First-principles data

Within r2SCAN, Vac_O migration in β-Ga2O3 (2+ charge state) (remark: not checked against measurements) is found to have a single-hop energy barrier at the third-shortest hop distance of 2.81 Å of 2.00 eV. Fe hopping between interstitial positions in zinc blende GaAs (1+ charge state, unpaired electrons: 3) was studied in r2SCAN (remark: The search reached its limit of time before it had tried every likely hop, so a lower path is likelier than usual), where its three-dimensional migration energy equals 0.39 eV. H hopping between interstitial positions in zinc blende InP (1+ charge state) was studied in RPA+ on HSE06's orbitals, where its three-dimensional diffusion barrier equals 1.01 eV. Within HSE06, Sn hopping between interstitial positions in 4H-SiC (2+ charge state) is found to have an E_mig within the (0 0 1) plane of 3.56 eV. Within RPA+ on HSE06's orbitals, O migration by the vacancy mechanism in LiTaO3 (rhombohedral, charge +2) (remark: not checked against measurements) is found to have a single-hop energy barrier at the third-shortest hop distance of 2.83 Å of 1.01 eV. Ta hopping between interstitial positions in rutile SnO2 (3+ charge state) was studied in r2SCAN (remark: At the lowest form or the saddle a carrier is only weakly bound, and spreads over much of the supercell), where its E_mig within the (0 0 1) plane equals 1.83 eV and its upper bound on the 3D migration barrier equals 2.30 eV.